Computed values

Within r2SCAN meta-GGA, Ca8Ga2Sn [C2/m] is found to have a net magnetic moment μ of 0.15 μB/atom.
Within r2SCAN+U, SrAcFeTaO6 [P1] is found to have a net magnetic moment μ of 0.00 μB/atom.
Within r2SCAN meta-GGA, DyZr2 [Cmcm] (remark: 4f moments left out) is found to have a net magnetic moment μ of 0.00 μB/atom.
Within DFT (PBEsol), the (100) surface of ThFe2Si2 [I4/mmm] (6.0 Å film) is found to have a net magnetic moment μ of 0.23 μB/atom.
Within SCAN, Tl2VF6 [Fm-3m] is found to have a net magnetic moment μ of 0.11 μB/atom.
Within rev-vdW-DF2+SOC, SmOBr [P4/nmm] is found to have a net magnetic moment μ of 1.65 μB/atom.
Within r2SCAN+D4, bcc Ta is found to have a net magnetic moment μ of 0.00 μB/atom.
LaNiBi [P63/mmc] (in the unit cell of LaNiSb) was studied in WC, where its net magnetic moment μ equals 0.00 μB/atom.
Within r2SCAN+rVV10, Ge5O(AsO4)6 [R-3] is found to have a net magnetic moment μ of 0.00 μB/atom.
Within r2SCAN meta-GGA, AlTi3O6 [R-3] is found to have a net magnetic moment μ of 0.00 μB/atom.
Within r2SCAN meta-GGA, K2Pd2NpS4 [C2/m] is found to have a net magnetic moment μ of 0.00 μB/atom.
NaAc2USe6 [R3] was studied in r2SCAN+rVV10, where its net magnetic moment μ equals 0.00 μB/atom.
EuZnGeS4 [Fddd] was studied in r2SCANh, where its net magnetic moment μ equals 0.50 μB/atom.
Within PBEsol+SOC, CsOsF6 [R-3m] (+2.4% shear strain between [1-100] and [11-20]) is found to have a net magnetic moment μ of 0.35 μB/atom.
Ba2ScPuS6 [P21/c] was studied in r2SCAN+rVV10, where its net magnetic moment μ equals 0.00 μB/atom.
Within r2SCAN meta-GGA, KMgP [P4/nmm] is found to have a net magnetic moment μ of 0.00 μB/atom.